rhombohedral Al5SbAs4 in No. 160 by MACE-MPA-0 (machine-learned potential) → unit cell volume (hexagonal axes) 733.5 Å³, number of formula units Z 3, volume per atom 24.45 Å³
kyawthuite (BiSbO4) in C2/c by PBE0 → unit cell volume (Z = 4) 317.3 Å³
orthorhombic SnPb2O4 in No. 55 by r2SCAN meta-GGA → unit cell volume 493.1 Å³, number of atoms in the cell 28
hexagonal FeGe by HSE06 hybrid DFT → unit cell volume (6 atoms) 94.44 Å³